According to DFT (r2SCAN), OsK2O2Cl4 (space group I4/mmm, #139) has an electron mass (in the ab plane) of 10 m_e and an electron mass (along c) of 8.1 m_e. According to DFT (r2SCAN), Rb2GeB4O9 (space group P2_1, #4) has an electron mass (at 9° from a) of 0.58 m_e, an electron mass (at 9° from the normal to the ab plane) of 0.61 m_e and an electron mass (along b) of 0.62 m_e. At the r2SCAN+rVV10 level, TaBr2F2 (space group Immm, #71) shows an electron mass (along c) of 2.7 m_e, an electron mass (along b) of 4.6 m_e and an electron mass (along a) of 6.6 m_e. At the DFT (r2SCAN) level, TcNp2Na3N6 (space group C2/m, #12) shows an electron mass (along b) of 0.11 m_e, an electron mass (at 2° from a) of 3.6 m_e and an electron mass (at 2° from the normal to the ab plane) of 34 m_e. According to DFT (r2SCAN), ordered Sn0.25Ge0.5Si0.25 (space group I-42d, #122) has an electron mass (in the ab plane) of 0.15 m_e and an electron mass (along c) of 0.19 m_e. At the r2SCAN+U level, W2Mn2LaSr3O12 (space group P2_1, #4) shows an electron mass (along b) of 0.82 m_e and an electron mass (along a) of 1.1 m_e.